| Formula | Space group | Theory | Median ħω of optical transitions [eV] |
|---|---|---|---|
| Al$_{2}$AsGa$_{2}$P$_{3}$ | P3m1, no. 156 | SCAN | 4.913 |
| AsP$_{3}$Rh$_{4}$Ti$_{4}$ | P-43m, no. 215 | LDA | 3.384 |
| BaHfO$_{8}$Sb$_{2}$ | P-3m1, no. 164 | r²SCAN | 8.729 |
| O$_{8}$V$_{2}$W | P1, no. 1 | r²SCAN | 5.296 |